Calculated properties

When intermetallic CsNa4Pt [I4/mcm] is calculated with r2SCAN, the cell volume (24 atoms) is 966.2 Å³. When barium mercury germanide (BaHgGe) [P6_3/mmc] is calculated with r2SCAN, the unit cell volume (Z = 2) is 182.6 Å³ and the volume per atom is 30.43 Å³. We ran PBEsol on yttrium copper telluride (YCuTe2) [P3m1] and found that its unit-cell volume is 108.2 Å³ and its number of formula units Z is 1. When vanadium monoxide [Amm2] is calculated with r2SCAN+U+rVV10, the unit-cell volume is 237.6 Å³ and the number of formula units Z is 12. When intermetallic MgVOsIr [P4mm] is calculated with r2SCAN, the unit cell volume is 113.4 Å³ and the number of formula units Z is 2. When Si2TeS3 [C2] is calculated with r2SCAN+rVV10, the conventional cell volume (12 atoms) is 299.3 Å³. We ran OFR2 on intermetallic TaNbCo4Al6 [I4/mmm] and found that its unit cell volume is 308.8 Å³ and its number of formula units Z is 2. When indium cadmium antimonide (InCdSb) [R3m] is calculated with SOGGA, the cell volume (hexagonal axes, Z = 6) is 478.2 Å³ and the volume per atom is 26.57 Å³. When MnP2FeO6 [R3] is calculated with MACE-MPA-0 (machine-learned potential) (remark: doubtful: it relaxed to a cell whose proportions differ from the given one's by over 8%), the unit cell volume (hexagonal axes) is 568.5 Å³ and the number of atoms in the cell is 30. When GaAl3O6 [R-3] is calculated with PBE, the cell volume (hexagonal axes, 60 atoms) is 545.2 Å³. We ran r2SCAN on intermetallic CaAuAl2 [Cmcm] and found that its unit cell volume (Z = 4) is 321.1 Å³. When Ge2Sc2S2Te3 [Cm] is calculated with WC, the volume of the unit cell is 456.6 Å³, the number of formula units Z is 2 and the volume per atom is 25.36 Å³. When intermetallic NbFe2Pd9 [P4/mmm] is calculated with r2SCAN, the unit cell volume is 176.6 Å³ and the number of formula units Z is 1. We ran r2SCAN on copper(II) gallate [P4_122] and found that its unit cell volume is 286.4 Å³ and its number of atoms in the cell is 28. When Al5SiS4 [I4/m] is calculated with HSE06 (remark: doubtful: this method may have relaxed the cell to another structure than the given one), the volume of the conventional unit cell (Z = 2) is 368.7 Å³. We ran PBEsol on intermetallic TaVCrRu [P4mm] and found that its unit cell volume (4 atoms) is 54.89 Å³. When Sb4Al2P3As3 [P3m1] is calculated with SevenNet-l3i5 (machine-learned potential), the volume of the conventional unit cell is 358.3 Å³ and the number of formula units Z is 1. When potassium magnesium sulfide (K4MgS3) [P-1] is calculated with r2SCAN+rVV10, the conventional cell volume is 430.6 Å³, the number of atoms in the cell is 16 and the volume per atom is 26.91 Å³. When Nb3SnC [Cmcm] is calculated with PET-MAD-S 1.6 (machine-learned potential), the cell volume (Z = 4) is 327.3 Å³ and the volume per atom is 16.37 Å³. We ran r2SCAN+rVV10 on CsSnCl3 [R-3c] and found that its volume of the unit cell (hexagonal axes, Z = 6) is 1003 Å³. We ran r2SCAN+rVV10 on RuPo2 [Pnnm] and found that its cell volume (6 atoms) is 153.6 Å³. When LiCuO2 [C2/m] is calculated with r2SCAN+rVV10, the unit-cell volume is 73.04 Å³ and the number of formula units Z is 2. When Ag2Au3Zn3 [P4mm] is calculated with r2SCAN, the unit cell volume is 128.4 Å³ and the number of formula units Z is 1. We ran mBEEF on intermetallic Ti3Ir2Pt [P4/mmm] and found that its conventional cell volume is 88.18 Å³, its number of atoms in the cell is 6 and its volume per atom is 14.70 Å³. We ran r2SCAN on intermetallic VRhSn [F-43m] and found that its unit cell volume (Z = 4) is 217.6 Å³ and its volume per atom is 18.13 Å³. We ran r2SCAN on K2VAsO5 [Pmc2_1] and found that its unit-cell volume (Z = 2) is 299.5 Å³. We ran PBEsol on PbGe2SeTe2 [P3m1] and found that its conventional cell volume (Z = 1) is 161.3 Å³. We ran PET-MAD-S 1.6 (machine-learned potential) on D019 trititanium aluminide and found that its volume of the conventional unit cell (8 atoms) is 133.3 Å³ and its volume per atom is 16.67 Å³. We ran HSE06 on ScPo [P63/mmc] and found that its unit cell volume (Z = 2) is 110.7 Å³. When thallium mercury chloride (TlHgCl3) [Pnma] is calculated with revPBE (remark: it relaxed far from the starting structure), the cell volume (Z = 4) is 872.0 Å³. We ran r2SCAN on TiIr [Pm-3m] and found that its volume of the unit cell is 29.96 Å³ and its number of atoms in the cell is 2. We ran r2SCAN+D3(BJ) on C18H12N2O2 [P-1] and found that its volume of the unit cell is 318.1 Å³ and its number of atoms in the cell is 34.